DFT results

AgCrZrS₄ [#74] by r2SCAN meta-GGA -> phonon cutoff frequency 373 cm⁻¹, mean vibrational frequency 209 cm⁻¹, first-moment Debye temperature 400 K, largest gap in the phonon spectrum 0 cm⁻¹, energy of zero-point lattice vibrations 38.8 meV/atom, specific heat at constant volume at 298 K 0.417 J/(g K)
Sr4CrTaO8 [Cmmm] by r²SCAN+U -> phonon cutoff frequency 866 cm⁻¹, mean vibrational frequency 303 cm⁻¹, first-moment Debye temperature 582 K, largest gap in the phonon spectrum 36 cm⁻¹, energy of zero-point lattice vibrations 56.4 meV/atom, specific heat at constant volume at 298 K 0.400 J/(g K)
AgZnScF₆ [#163] by r2SCAN meta-GGA -> phonon cutoff frequency 557 cm⁻¹, highest zone-centre LO frequency 557 cm⁻¹, mean vibrational frequency 244 cm⁻¹, first-moment Debye temperature 468 K, largest gap in the phonon spectrum 17 cm⁻¹, energy of zero-point lattice vibrations 45.3 meV/atom
Fe3(BO3)F3 [P63/m] by r²SCAN+U -> phonon cutoff frequency 1327 cm⁻¹, mean vibrational frequency 384 cm⁻¹, first-moment Debye temperature 736 K, largest gap in the phonon spectrum 259 cm⁻¹, energy of zero-point lattice vibrations 71.3 meV/atom, specific heat at constant volume at 298 K 0.665 J/(g K)
hexagonal MnPtGa [P63/mmc] by r2SCAN meta-GGA -> phonon cutoff frequency 264 cm⁻¹, mean vibrational frequency 143 cm⁻¹, first-moment Debye temperature 275 K, largest gap in the phonon spectrum 14 cm⁻¹, energy of zero-point lattice vibrations 26.7 meV/atom, specific heat at constant volume at 298 K 0.223 J/(g K)
MgNi₂AsO₆ [#1] by r²SCAN+U -> phonon cutoff frequency 724 cm⁻¹, highest zone-centre LO frequency 723 cm⁻¹, mean vibrational frequency 410 cm⁻¹, first-moment Debye temperature 787 K, largest gap in the phonon spectrum 0 cm⁻¹, energy of zero-point lattice vibrations 76.3 meV/atom
Sr₃(BO₃)As [#194] by r2SCAN meta-GGA -> phonon cutoff frequency 1305 cm⁻¹, highest zone-centre LO frequency 1291 cm⁻¹, mean vibrational frequency 345 cm⁻¹, first-moment Debye temperature 662 K, largest gap in the phonon spectrum 296 cm⁻¹, energy of zero-point lattice vibrations 64.2 meV/atom
Ag₃NpF₈ [#139] by r2SCAN meta-GGA (remark: has imaginary modes; may be too low, without LO-TO splitting) -> phonon cutoff frequency 386 cm⁻¹
monazite-type praseodymium phosphate by r2SCAN meta-GGA -> phonon cutoff frequency 1172 cm⁻¹, highest zone-centre LO frequency 1172 cm⁻¹, mean vibrational frequency 467 cm⁻¹, first-moment Debye temperature 897 K, largest gap in the phonon spectrum 302 cm⁻¹, energy of zero-point lattice vibrations 86.9 meV/atom
strontium triarsenide [#12] by r²SCAN+rVV10 (remark: may be too low, without LO-TO splitting) -> phonon cutoff frequency 251 cm⁻¹
Sr₄As₂Te [#227] by r²SCAN+rVV10 -> phonon cutoff frequency 195 cm⁻¹, highest zone-centre LO frequency 195 cm⁻¹, mean vibrational frequency 110 cm⁻¹, first-moment Debye temperature 212 K, largest gap in the phonon spectrum 7 cm⁻¹, energy of zero-point lattice vibrations 20.5 meV/atom
Y(SeO₃)F [#11] by r2SCAN meta-GGA -> phonon cutoff frequency 904 cm⁻¹, highest zone-centre LO frequency 904 cm⁻¹, mean vibrational frequency 326 cm⁻¹, first-moment Debye temperature 625 K, largest gap in the phonon spectrum 108 cm⁻¹, energy of zero-point lattice vibrations 60.6 meV/atom